{"compound": "UTiF₆", "space_group": "Immm", "method": "r²SCAN+U", "energy above the ground-state hull [meV per atom]": 92, "density ρ [g/cm³]": 4.16}
{"compound": "MnSn₄Se₅", "space_group": "I4", "method": "r²SCAN+rVV10", "energy above the ground-state hull [meV per atom]": 63, "cohesive energy [eV per atom]": 3.59, "density ρ [g/cm³]": 5.93, "formation energy E_f calculated with spin–orbit coupling (SOC) [eV per atom]": -0.496}
{"compound": "Fr₂NaGa₃F₁₂", "space_group": "R-3m", "method": "r²SCAN", "energy above the ground-state hull [meV per atom]": 0.0, "density ρ [g/cm³]": 5.25, "formation energy E_f calculated with spin–orbit coupling (SOC) [eV per atom]": -3.019}
{"compound": "AgZnF₆", "space_group": "P-31c", "method": "r²SCAN", "energy above the ground-state hull [meV per atom]": 7, "cohesive energy [eV per atom]": 2.76, "density ρ [g/cm³]": 4.79}
{"compound": "Tm6UO12", "space_group": "R-3", "method": "r²SCAN", "remark": "4f levels left out", "energy above the ground-state hull [meV per atom]": 0.0, "density ρ [g/cm³]": 9.44}
{"compound": "TmAlCO", "space_group": "P6₃mc", "method": "r²SCAN", "remark": "4f levels left out", "energy above the ground-state hull [meV per atom]": 15, "density ρ [g/cm³]": 7.24}
{"compound": "PaSbH2", "space_group": "R-3m", "method": "r²SCAN", "energy above the ground-state hull [meV per atom]": 0.0, "cohesive energy [eV per atom]": 3.91, "density ρ [g/cm³]": 9.98, "formation energy E_f calculated with spin–orbit coupling (SOC) [eV per atom]": -0.532}
{"compound": "Rb₄Ba₂SnP₄", "space_group": "Cc", "method": "r²SCAN+rVV10", "energy above the ground-state hull [meV per atom]": 0.0, "cohesive energy [eV per atom]": 3.08, "density ρ [g/cm³]": 3.78, "formation energy E_f calculated with spin–orbit coupling (SOC) [eV per atom]": -0.765}
{"compound": "K4PbPu3O12", "space_group": "Im-3m", "method": "r²SCAN", "energy above the ground-state hull [meV per atom]": 24, "cohesive energy [eV per atom]": 4.92, "density ρ [g/cm³]": 6.67, "formation energy E_f calculated with spin–orbit coupling (SOC) [eV per atom]": -2.470}
{"compound": "KYMnSe₃", "space_group": "Cmcm", "method": "r²SCAN+rVV10", "energy above the ground-state hull [meV per atom]": 24, "cohesive energy [eV per atom]": 4.46, "density ρ [g/cm³]": 4.26}
{"compound": "Nb2O3", "space_group": "R-3", "method": "r²SCAN", "energy above the ground-state hull [meV per atom]": 0.0, "cohesive energy [eV per atom]": 6.86, "density ρ [g/cm³]": 5.69}
{"compound": "Na3Y3PaS8", "space_group": "R-3m", "method": "r²SCAN", "energy above the ground-state hull [meV per atom]": 20, "cohesive energy [eV per atom]": 5.12, "density ρ [g/cm³]": 3.71, "formation energy E_f calculated with spin–orbit coupling (SOC) [eV per atom]": -2.080}
{"compound": "CaSn2Br6", "space_group": "C2/m", "method": "r²SCAN+rVV10", "energy above the ground-state hull [meV per atom]": 7, "cohesive energy [eV per atom]": 3.32, "density ρ [g/cm³]": 4.52, "formation energy E_f calculated with spin–orbit coupling (SOC) [eV per atom]": -1.304}
{"compound": "Rb3H3P2O8", "space_group": "C2/m", "method": "r²SCAN", "energy above the ground-state hull [meV per atom]": 0.0, "cohesive energy [eV per atom]": 4.50, "density ρ [g/cm³]": 3.27}
{"compound": "Ca₃FeAlSi₃O₁₂", "space_group": "Ia-3", "method": "r²SCAN+U", "energy above the ground-state hull [meV per atom]": 3, "density ρ [g/cm³]": 3.72}
{"compound": "CsPdUS₃", "space_group": "Cmcm", "method": "r²SCAN+rVV10", "energy above the ground-state hull [meV per atom]": 0.0, "cohesive energy [eV per atom]": 4.88, "density ρ [g/cm³]": 6.19, "formation energy E_f calculated with spin–orbit coupling (SOC) [eV per atom]": -1.475}
{"compound": "Ca₂Zn", "space_group": "C2/m", "method": "r²SCAN", "energy above the ground-state hull [meV per atom]": 11, "cohesive energy [eV per atom]": 2.04, "density ρ [g/cm³]": 2.53}
{"compound": "RbI₂Br", "space_group": "Cm", "method": "r²SCAN+rVV10", "energy above the ground-state hull [meV per atom]": 55, "cohesive energy [eV per atom]": 2.26, "density ρ [g/cm³]": 4.20, "formation energy E_f calculated with spin–orbit coupling (SOC) [eV per atom]": -0.948}
{"compound": "La₃NbO₄S₃", "space_group": "Pna2₁", "method": "r²SCAN", "energy above the ground-state hull [meV per atom]": 0.0, "cohesive energy [eV per atom]": 6.52, "density ρ [g/cm³]": 5.56}
{"compound": "Al2Sn2S5", "space_group": "Pna21", "method": "r²SCAN", "energy above the ground-state hull [meV per atom]": 0.0, "cohesive energy [eV per atom]": 4.09, "density ρ [g/cm³]": 3.44, "formation energy E_f calculated with spin–orbit coupling (SOC) [eV per atom]": -0.923}
{"compound": "Ba₃MnTi₂O₉", "space_group": "P-3m1", "method": "r²SCAN+U", "energy above the ground-state hull [meV per atom]": 43, "density ρ [g/cm³]": 6.27}
{"compound": "FeB₂O₄", "space_group": "P-1", "method": "r²SCAN+U", "energy above the ground-state hull [meV per atom]": 17, "density ρ [g/cm³]": 4.14}
{"compound": "Se₂O₂F₂", "space_group": "C2", "method": "r²SCAN+rVV10", "energy above the ground-state hull [meV per atom]": 122, "cohesive energy [eV per atom]": 3.19, "density ρ [g/cm³]": 4.03}
{"compound": "LiTlPu₂O₈", "space_group": "Cmmm", "method": "r²SCAN", "energy above the ground-state hull [meV per atom]": 69, "cohesive energy [eV per atom]": 4.92, "density ρ [g/cm³]": 8.55, "formation energy E_f calculated with spin–orbit coupling (SOC) [eV per atom]": -2.247}